Simulation summary

Calculations on Ga4Te2SeS (R3m) with vdW-DF-C09 yield a unit cell volume (hexagonal axes) of 641.7 Å³ and a number of formula units Z of 3.

With PET-MAD-S 1.6 (machine-learned potential), we obtain for D022 VAl3 a conventional cell volume of 115.2 Å³ and a number of atoms in the cell of 8.

With r2SCAN+U, we obtain for CoOF (Pmn2_1) a cell volume of 62.82 Å³ and a number of formula units Z of 2.

With SevenNet-l3i5 (machine-learned potential), we obtain for HfSiC2 (P-4m2) (remark: doubtful: it relaxed to a cell whose proportions differ from the given one's by over 8%) a unit cell volume (4 atoms) of 51.84 Å³.